formula, space group, theory, unit-cell volume [Å³], number of formula units Z
LiGdW2O8, P-1, r²SCAN+U, 310.3, 2